{"formula": "KCu3PtO6", "sg": "R-3m", "case": "double counting: following, kelvin: 600", "xc": "PBEsol+DMFT at 600 K", "magnetic-ion contribution to the states at the poorer edge of the DMFT gap (0 if there is no gap or a wide band sets it) [%]": 0.0}
{"formula": "AlNiF6", "sg": "#148", "case": "double counting: following, kelvin: 600", "xc": "PBEsol+DMFT at 600 K", "magnetic-ion contribution to the states at the poorer edge of the DMFT gap (0 if there is no gap or a wide band sets it) [%]": 71}
{"formula": "PbFe2O4", "sg": "Ama2", "case": "double counting: following, kelvin: 600", "xc": "PBEsol+DMFT at 600 K", "magnetic-ion contribution to the states at the poorer edge of the DMFT gap (0 if there is no gap or a wide band sets it) [%]": 42}
{"formula": "Co4La3Ge4", "sg": "#139", "case": "double counting: fixed, kelvin: 600", "xc": "PBEsol+DMFT at 600 K with a fixed double counting", "magnetic-ion contribution to the states at the poorer edge of the DMFT gap (0 if there is no gap or a wide band sets it) [%]": 0.0}